Crystal & Theory & Remark & Density of states N(E_F) [per eV per atom] & Noninteracting Sommerfeld coefficient [×10⁻⁴ k_B/K per atom] \\
\hline
amorphous Mo72Al28 & r²SCAN & a learned potential made the glass; some cells are partly ordered & 0.65 & 1.8 \\